{"formula": "RhAu₃Sb₂", "sg": "#14", "xc": "r²SCAN+rVV10", "unit cell volume [Å³]": 478.8, "number of formula units Z": 4, "volume per atom [Å³]": 19.95}
{"formula": "Pt₂S₃Te", "sg": "#6", "xc": "rev-vdW-DF2", "unit cell volume [Å³]": 118.9, "number of formula units Z": 1}
{"formula": "Ga₄Al₂P₅N", "sg": "#5", "xc": "DFT (PBEsol)", "unit cell volume [Å³]": 439.1, "number of atoms in the cell": 24}
{"formula": "Bi₄NO₄Br", "sg": "#12", "xc": "DFT-LDA", "unit cell volume [Å³]": 353.0, "number of formula units Z": 2}
{"formula": "Hf₂FeIn", "sg": "#123", "xc": "DFT (PBEsol)", "unit cell volume (Z = 1) [Å³]": 72.18, "volume per atom [Å³]": 18.04}
{"formula": "CaSbS2I", "sg": "C2/m", "xc": "r²SCAN+rVV10", "unit cell volume [Å³]": 566.0, "number of atoms in the cell": 20}
{"formula": "BaB₂PbO₆", "sg": "#148", "xc": "r²SCAN+rVV10", "unit cell volume (hexagonal axes) [Å³]": 406.7, "number of formula units Z": 3}
{"formula": "NaLiCl₂", "sg": "#123", "xc": "r2SCAN meta-GGA", "unit cell volume (4 atoms) [Å³]": 78.21}
{"formula": "HfZrS4", "sg": "C2/m", "xc": "PBE+D3(BJ)", "unit cell volume (12 atoms) [Å³]": 259.9}
{"formula": "PbRuO₃", "sg": "#221", "xc": "CHGNet 0.3.0 (machine-learned potential)", "unit cell volume (5 atoms) [Å³]": 64.02}
{"formula": "NaLiTaNbO₆", "sg": "#146", "xc": "DFT (PBE)", "unit cell volume (hexagonal axes) [Å³]": 350.5, "number of formula units Z": 3}
{"formula": "TlMnCl₃", "sg": "#62", "xc": "r²SCAN+U", "unit cell volume (20 atoms) [Å³]": 505.4, "volume per atom [Å³]": 25.27}
{"formula": "RhBe2Al", "sg": "Fm-3m", "xc": "r2SCAN meta-GGA", "unit cell volume (16 atoms) [Å³]": 173.9, "volume per atom [Å³]": 10.87}
{"formula": "Cd8Zn2S2Te5Se3", "sg": "C2", "xc": "r2SCAN meta-GGA", "unit cell volume [Å³]": 1194, "number of formula units Z": 2, "volume per atom [Å³]": 29.85}
{"formula": "MoNbS4", "sg": "P-6m2", "xc": "DFT-LDA", "unit cell volume [Å³]": 104.6, "number of atoms in the cell": 6}
{"formula": "stannite Cu2MnSnS4", "sg": "I-42m", "xc": "r²SCAN+U", "unit cell volume (Z = 2) [Å³]": 330.7}
{"formula": "ScTlSSe", "sg": "#187", "xc": "DFT (PBEsol)", "unit cell volume [Å³]": 188.0, "number of formula units Z": 2, "volume per atom [Å³]": 23.50}
{"formula": "BeHg₄Se₅", "sg": "#82", "xc": "MACE-MPA-0 (machine-learned potential)", "unit cell volume [Å³]": 548.7, "number of formula units Z": 2}
{"formula": "CrB-type VB", "sg": "Cmcm", "xc": "DFT (PBE)", "unit cell volume [Å³]": 72.56, "number of formula units Z": 4}
{"formula": "In2Ga2B4AsP7", "sg": "P1", "xc": "DFT (PBEsol)", "unit cell volume (16 atoms) [Å³]": 266.5}
{"formula": "LiBa₂Mg₂Sb₃", "sg": "#194", "xc": "r²SCAN+rVV10", "unit cell volume [Å³]": 510.9, "number of atoms in the cell": 16}
{"formula": "TiRuRhIn", "sg": "#216", "xc": "r2SCAN meta-GGA", "unit cell volume [Å³]": 245.8, "number of formula units Z": 4, "volume per atom [Å³]": 15.36}
{"formula": "CaLa4Zn5", "sg": "P4/mmm", "xc": "MACE-MPA-0 (machine-learned potential)", "unit cell volume [Å³]": 264.0, "number of atoms in the cell": 10, "volume per atom [Å³]": 26.40}
{"formula": "Zr₂O₃(OH)₂", "sg": "#14", "xc": "r2SCAN meta-GGA", "unit cell volume (Z = 4) [Å³]": 355.0}
{"formula": "MgHf₂Mo", "sg": "#225", "xc": "DFT (PBEsol)", "unit cell volume [Å³]": 301.4, "number of formula units Z": 4, "volume per atom [Å³]": 18.84}
{"formula": "Ba₂Cd₄P₂SbAs", "sg": "#107", "xc": "DFT-LDA", "unit cell volume [Å³]": 583.7, "number of formula units Z": 2, "volume per atom [Å³]": 29.19}
{"formula": "B2 TiRu", "sg": "#221", "xc": "r2SCAN meta-GGA", "unit cell volume (Z = 1) [Å³]": 28.83}
{"formula": "ZrSnS4", "sg": "Cmmm", "xc": "DFT (PBEsol)", "unit cell volume [Å³]": 272.9, "number of atoms in the cell": 12}
{"formula": "NaZr₂NS₂", "sg": "#164", "xc": "r2SCAN meta-GGA", "unit cell volume [Å³]": 100.2, "number of formula units Z": 1, "volume per atom [Å³]": 16.70}
{"formula": "Sn₂HfO₄", "sg": "#135", "xc": "CHGNet 0.3.0 (machine-learned potential)", "unit cell volume (28 atoms) [Å³]": 478.8, "volume per atom [Å³]": 17.10}
{"formula": "cubic perovskite PbSnO₃", "sg": "#221", "xc": "CHGNet 0.3.0 (machine-learned potential)", "unit cell volume [Å³]": 70.27, "number of atoms in the cell": 5, "volume per atom [Å³]": 14.05}
{"formula": "Cu₂NpIrO₈", "sg": "#65", "xc": "r2SCAN meta-GGA", "unit cell volume (Z = 2) [Å³]": 264.7}